Computed values

monoclinic Sc2O3, Cl replacing O (ClO), site 2a at 0 0 0, in the growth that favours it most by r²SCAN with HSE06 band edges (remark: further charges may be stable) => energy of defect formation with the Fermi level at the gap centre 0.28 eV
NaLuS2 (R-3m), Mg on Na's site, in the growth that favours it most by r²SCAN with HSE06 band edges (remark: further charges may be stable) => energy of defect formation with the Fermi level at the gap centre -0.75 eV